DFT results

Ir3Te2Se6 (No. 148) | DFT-r2SCAN | hyperbolic bandwidth: 0.00 eV | C*ab: 5 | lightness index L*: 70.7 | a* (CIE 1976 L*a*b*): 2 | b* component in CIE L*a*b* color space: -4 | plasma energy (minimum over polarisation directions): 1.71 eV
NbTeSe (No. 186) | DFT-r2SCAN | hyperbolic bandwidth: 0.25 eV | C*ab: 9 | lightness index L*: 69 | a* (CIE 1976 L*a*b*): -9 | b* component in CIE L*a*b* color space: 4 | plasma energy (minimum over polarisation directions): 1.52 eV